Simulation summary

According to PBEsol+DMFT, Al8NiTa2Ti [Fmmm] (Fmmm-type order, 100% pairs of dissimilar atoms) has a Sommerfeld coefficient γ of 12.74 mJ/(mol K²).